Simulation summary

Formula; Symmetry; Method; Cell volume V [Å³]; Number of atoms in the cell
tetragonal Sr2CoAuP; No. 123; PBEsol; 132.2; 5